SrCrF4 in I4/mcm, (101) surface, ending in F over Sr, from the bulk band edges by DFT-HSE06 → surface electron affinity χ 0.3 eV
ordered Cs0.2Rb0.8I in Immm, no. 71, Te at the I position (Te(I)) (site 1 of 3), substitution level 1/15 by DFT-PBEsol (remark: doubtful: two programs disagree under PBEsol) → largest single-site spin moment (m_max) 0.750 Bohr magnetons
Al4InAgTe8 in C2, no. 5 by Boltzmann equation in r²SCAN+rVV10 → relative coherence contribution to the lattice thermal conductivity at room temperature (BTE, r2SCAN) 2.74 %, κ_L anisotropy (max/min) at room temperature from the r²SCAN phonon BTE 1.05, lowest principal lattice thermal conductivity at room temperature from the phonon Boltzmann equation with r2SCAN force constants 2.30 W/(m·K), mean fractional phonon linewidth at room temperature from r²SCAN Boltzmann transport calculations 1.10 %, average κ_L at room temperature (BTE, r2SCAN) 2.37 W/(m·K)
Na2SrP4O12 in P4/nbm, at 300 K by DFT-r2SCAN → lattice thermal conductivity κ_L of an individual 100 nm crystallite along the a axis 1.7 W/(m·K), lattice thermal conductivity along the b axis within a single 100 nm grain 1.7 W/(m·K), c-axis lattice thermal conductivity of a single 100 nm grain 1.8 W/(m·K)